Simulation summary

We ran HSE06 + SOC on the Al₀.₅₆₂₅In₀.₄₃₇₅P/gallium arsenide heterojunction, (001) orientation, at the in-plane lattice constant of GaAs and found that its valence band discontinuity ΔE_v (positive if higher in the first layer) is -0.803 eV, its calculated band gap E_g of the first layer is 2.18 eV and its calculated band gap E_g of the second layer is 1.30 eV.
We ran HSE06 + SOC on the gallium arsenide/Hg₀.₁₂₅Zn₀.₈₇₅S₀.₆₈₇₅Se₀.₃₁₂₅ heterojunction, (110) orientation, at the in-plane lattice constant of GaAs and found that its valence band discontinuity ΔE_v (positive if higher in the first layer) is 1.039 eV, its calculated band gap E_g of the first layer is 1.304 eV and its calculated band gap E_g of the second layer is 2.153 eV.
We ran a dielectric-dependent hybrid + SOC on the potassium tantalate/SrTi₀.₅Zr₀.₅O₃ heterojunction, (001) orientation, at the in-plane lattice constant of LaSc₀.₂₅In₀.₇₅O₃ and found that its valence band discontinuity ΔE_v (positive if higher in the first layer) is 0.221 eV, its calculated band gap E_g of the first layer is 3.526 eV and its calculated band gap E_g of the second layer is 4.387 eV.
We ran HSE06 + SOC on the CdTe₀.₃₁₂₅S₀.₆₈₇₅/AlSb₀.₈₇₅As₀.₁₂₅ heterojunction, (110) orientation, at the in-plane lattice constant of InAs and found that its valence band discontinuity ΔE_v (positive if higher in the first layer) is -0.910 eV, its calculated band gap E_g of the first layer is 1.282 eV and its calculated band gap E_g of the second layer is 1.487 eV.